* LaRuIn (space group P31m, trigonal): DFT-PBEsol density of electronic states g(E) within roughly 0.4 eV on either side of the Fermi level 0.735 states/eV per atom
* Ta$_{2}$RuCo$_{5}$ (space group Cmmm, orthorhombic): N12 density of electronic states g(E) within roughly 0.4 eV on either side of the Fermi level 1.112 states/eV per atom
* Fe$_{2}$Pd$_{9}$Bi (space group P4/mmm, tetragonal), Pt at the Pd position (Pt$_{Pd}$) (site 2 of 4), substituted fraction x = 1/18: DFT-r2SCAN density of electronic states g(E) within roughly 0.4 eV on either side of the Fermi level 0.678 states/eV per atom, spin polarization near E$_{F}$ -41.19 %, total spin moment per cell 18.79 μ_B, largest local spin magnetic moment μ$_{spin}$ 3.550 μ_B
* 4Ha-TaSe$_{2}$, +3% biaxial strain parallel to (0001): r2SCAN+D3(BJ) density of electronic states g(E) within roughly 0.4 eV on either side of the Fermi level 0.679 states/eV per atom, strain energy per atom 25.78 meV per atom, average in-plane normal stress (+ tensile, − compressive) 6.014 GPa
* Hf$_{6}$CN$_{2}$ (space group P-31m, trigonal), neutral N vacancy (V$_{N}$), simulation box of 27 atoms: DFT-r2SCAN density of electronic states g(E) within roughly 0.4 eV on either side of the Fermi level 0.663 states/eV per atom
* Hf2MoRu (space group P4/mmm), Ni substituting for Ru, 1 in 8: DFT-r2SCAN density of electronic states g(E) within roughly 0.4 eV on either side of the Fermi level 0.841 states/eV per atom
* Ca$_{2}$Ag$_{6}$Zn (space group P-3m1, trigonal), Cu at the Ag position (Cu$_{Ag}$), substituted fraction x = 1/18: DFT-r2SCAN density of electronic states g(E) within roughly 0.4 eV on either side of the Fermi level 0.345 states/eV per atom
* Nb$_{2}$PB (space group P6$_{3}$/mmc, hexagonal): DFT-PBEsol density of electronic states g(E) within roughly 0.4 eV on either side of the Fermi level 0.278 states/eV per atom
* ordered Pt$_{5}$Se$_{0.5}$S$_{3.5}$ (space group P1, triclinic): DFT-r2SCAN density of electronic states g(E) within roughly 0.4 eV on either side of the Fermi level 0.289 states/eV per atom
* Hf$_{2}$C (space group Fd-3m, cubic): DFT-PBEsol density of electronic states g(E) within roughly 0.4 eV on either side of the Fermi level 0.383 states/eV per atom, shear modulus (VRH average) 86.62 GPa, Hill-averaged Young's modulus 219.3 GPa, C$_{11}$ 228.7 GPa, C$_{12}$ 120.1 GPa, C$_{44}$ 118.5 GPa
* awaruite (Ni$_{3}$Fe), In at the Ni position (In$_{Ni}$), 4.17% In substitution: DFT-r2SCAN density of electronic states g(E) within roughly 0.4 eV on either side of the Fermi level 0.671 states/eV per atom, spin polarization near E$_{F}$ -59.30 %, total spin moment per cell 39.87 μ_B, largest local spin magnetic moment μ$_{spin}$ 3.145 μ_B
* Sc4PdGa3 (space group Pmm2): HSEsol density of electronic states g(E) within roughly 0.4 eV on either side of the Fermi level 0.518 states/eV per atom